K₂NiAs₂ [Cmcm]
functional: r2SCAN + spin-orbit coupling
remark: The undoped crystal's own electrons and holes change the coefficient by 10 μV/K or more up to 10¹⁸ per cm³ at 300 K, up to 10²⁰ at 600 K and up to 10²⁰ at 900 K, and the second set's often at heavier doping and lower temperature too. Those values, of which some even have their sign reversed, hang on the gap, and on giving electrons and holes the same relaxation time. r2SCAN usually makes a gap too narrow. HSE06 gives these bands a gap of 1.41 eV
intrinsic Seebeck coefficient at 300 K: -399 μV K⁻¹
intrinsic Seebeck coefficient at 600 K: -212 μV K⁻¹
intrinsic Seebeck coefficient at 900 K: -153 μV K⁻¹

AgCuIn₂S₄ [I-4]
functional: HSE06 + spin-orbit coupling
intrinsic Seebeck coefficient at 900 K: -484 μV K⁻¹

Ag3InAl2Se6 [I-4]
functional: r2SCAN + spin-orbit coupling
remark: The undoped crystal's own electrons and holes change the coefficient by 10 μV/K or more up to 10¹⁸ per cm³ at 900 K, and the second set's often at heavier doping and lower temperature too. Those values hang on the gap, and on giving electrons and holes the same relaxation time. r2SCAN usually makes a gap too narrow. HSE06 gives these bands a gap of 1.75 eV
intrinsic a-axis thermopower at 900 K: -593 μV K⁻¹
intrinsic Seebeck coefficient along the c axis at 900 K: -626 μV K⁻¹

β-NaFeO2-type MgSnN₂
functional: r2SCAN + spin-orbit coupling
intrinsic Seebeck coefficient at 900 K: -729 μV K⁻¹

trigonal Te [P3₁21]
functional: r2SCAN + spin-orbit coupling
remark: The undoped crystal's own electrons and holes change the coefficient by 10 μV/K or more up to 10¹⁸ per cm³ at 300 K, up to 10¹⁹ at 600 K and up to 10²⁰ at 900 K, and the second set's often at heavier doping and lower temperature too. Those values hang on the gap, and on giving electrons and holes the same relaxation time. r2SCAN usually makes a gap too narrow. HSE06 gives these bands a gap of 0.37 eV
intrinsic a-axis thermopower at 300 K: -71 μV K⁻¹
intrinsic a-axis thermopower at 600 K: -33 μV K⁻¹
intrinsic a-axis thermopower at 900 K: 1 μV K⁻¹
intrinsic Seebeck coefficient along the c axis at 300 K: -131 μV K⁻¹
intrinsic Seebeck coefficient along the c axis at 600 K: 36 μV K⁻¹
intrinsic Seebeck coefficient along the c axis at 900 K: 121 μV K⁻¹

ordered Cd₀.₇₅Zn₀.₂₅O [Pmn2₁]
functional: HSE06 + spin-orbit coupling
intrinsic a-axis thermopower at 900 K: -570 μV K⁻¹
Seebeck coefficient along b at zero doping and T = 900 K: -565 μV K⁻¹
intrinsic Seebeck coefficient along the c axis at 900 K: -603 μV K⁻¹

CuAuSe₄ [P2₁/m]
functional: r2SCAN + spin-orbit coupling
remark: The undoped crystal's own electrons and holes change the coefficient by 10 μV/K or more up to 10¹⁹ per cm³ at 300 K, up to 10²⁰ at 600 K and up to 10²⁰ at 900 K, and the second set's often at heavier doping and lower temperature too. Those values, of which some even have their sign reversed, hang on the gap, and on giving electrons and holes the same relaxation time. r2SCAN usually makes a gap too narrow. HSE06 gives these bands a gap of 0.52 eV
intrinsic thermopower along the most conductive direction at 600 K: -181 μV K⁻¹
intrinsic thermopower along the most conductive direction at 900 K: -161 μV K⁻¹
zero-doping Seebeck coefficient at 300 K in the second most conductive principal direction: 289 μV K⁻¹
zero-doping Seebeck coefficient at 600 K in the second most conductive principal direction: 197 μV K⁻¹
zero-doping Seebeck coefficient at 900 K in the second most conductive principal direction: 156 μV K⁻¹

La2Ag2O2SeS [P4mm]
functional: r2SCAN + spin-orbit coupling
intrinsic a-axis thermopower at 900 K: -348 μV K⁻¹
intrinsic Seebeck coefficient along the c axis at 900 K: -700 μV K⁻¹

HfZrTiNi2Pd2As4 [Pm]
functional: r2SCAN + spin-orbit coupling
remark: The undoped crystal's own electrons and holes change the coefficient by 10 μV/K or more up to 10²⁰ per cm³ at 300 K, up to 10²¹ at 600 K and up to 10²¹ at 900 K, and the second set's often at heavier doping and lower temperature too. Those values, of which some even have their sign reversed, hang on the overlap, and on giving electrons and holes the same relaxation time. r2SCAN can close a real gap. HSE06 gives these bands no gap
undoped Seebeck coefficient along the third-best conducting direction at 300 K: -7 μV K⁻¹
undoped Seebeck coefficient along the third-best conducting direction at 600 K: -41 μV K⁻¹
undoped Seebeck coefficient along the third-best conducting direction at 900 K: -68 μV K⁻¹

Sr₂HfS₄ [Pbam]
functional: r2SCAN + spin-orbit coupling
intrinsic a-axis thermopower at 900 K: 208 μV K⁻¹
Seebeck coefficient along b at zero doping and T = 900 K: 876 μV K⁻¹
intrinsic Seebeck coefficient along the c axis at 900 K: -686 μV K⁻¹

YBiS₃ [P2₁/m]
functional: HSE06 + spin-orbit coupling
intrinsic Seebeck coefficient at 900 K: 102 μV K⁻¹

LaY₂N₃ [C2/m]
functional: r2SCAN + spin-orbit coupling
remark: The undoped crystal's own electrons and holes change the coefficient by 10 μV/K or more up to 10¹⁸ per cm³ at 600 K and up to 10¹⁹ at 900 K, and the second set's often at heavier doping and lower temperature too. Those values, of which some even have their sign reversed, hang on the gap, and on giving electrons and holes the same relaxation time. r2SCAN usually makes a gap too narrow. HSE06 gives these bands a gap of 1.04 eV
undoped Seebeck coefficient along the third-best conducting direction at 300 K: -243 μV K⁻¹
undoped Seebeck coefficient along the third-best conducting direction at 600 K: -290 μV K⁻¹
undoped Seebeck coefficient along the third-best conducting direction at 900 K: -219 μV K⁻¹

AgBiS₂ [R-3m]
functional: r2SCAN + spin-orbit coupling
remark: The undoped crystal's own electrons and holes change the coefficient by 10 μV/K or more up to 10¹⁹ per cm³ at 600 K and up to 10²⁰ at 900 K, and the second set's often at heavier doping and lower temperature too. Those values hang on the gap, and on giving electrons and holes the same relaxation time. r2SCAN usually makes a gap too narrow. HSE06 gives these bands a gap of 0.67 eV
intrinsic a-axis thermopower at 300 K: -84 μV K⁻¹
intrinsic a-axis thermopower at 600 K: 24 μV K⁻¹
intrinsic a-axis thermopower at 900 K: 70 μV K⁻¹
intrinsic Seebeck coefficient along the c axis at 300 K: 751 μV K⁻¹
intrinsic Seebeck coefficient along the c axis at 600 K: 564 μV K⁻¹
intrinsic Seebeck coefficient along the c axis at 900 K: 450 μV K⁻¹

tetradymite-type Bi₂Te₂Se
functional: r2SCAN + spin-orbit coupling
remark: The undoped crystal's own electrons and holes change the coefficient by 10 μV/K or more up to 10¹⁸ per cm³ at 300 K, up to 10¹⁹ at 600 K and up to 10²⁰ at 900 K, and the second set's often at heavier doping and lower temperature too. Those values, of which some even have their sign reversed, hang on the gap, and on giving electrons and holes the same relaxation time. r2SCAN usually makes a gap too narrow. HSE06 gives these bands a gap of 0.27 eV
intrinsic a-axis thermopower at 300 K: -65 μV K⁻¹
intrinsic a-axis thermopower at 600 K: -47 μV K⁻¹
intrinsic a-axis thermopower at 900 K: -40 μV K⁻¹
intrinsic Seebeck coefficient along the c axis at 300 K: 400 μV K⁻¹
intrinsic Seebeck coefficient along the c axis at 600 K: 310 μV K⁻¹
intrinsic Seebeck coefficient along the c axis at 900 K: 254 μV K⁻¹

Tc2P3 [C2/m]
functional: r2SCAN + spin-orbit coupling
remark: The undoped crystal's own electrons and holes change the coefficient by 10 μV/K or more up to 10²¹ per cm³ at 300 K, up to 10²¹ at 600 K and up to 10²¹ at 900 K, and the second set's often at heavier doping and lower temperature too. Those values hang on the overlap, and on giving electrons and holes the same relaxation time. r2SCAN can close a real gap. HSE06 gives these bands no gap
intrinsic thermopower along the most conductive direction at 300 K: -3 μV K⁻¹
intrinsic thermopower along the most conductive direction at 600 K: -5 μV K⁻¹
intrinsic thermopower along the most conductive direction at 900 K: -8 μV K⁻¹
zero-doping Seebeck coefficient at 300 K in the second most conductive principal direction: 23 μV K⁻¹
zero-doping Seebeck coefficient at 600 K in the second most conductive principal direction: 23 μV K⁻¹
zero-doping Seebeck coefficient at 900 K in the second most conductive principal direction: 21 μV K⁻¹

TlC₃H₂S [P-1]
functional: r2SCAN + spin-orbit coupling
intrinsic Seebeck coefficient at 900 K: -372 μV K⁻¹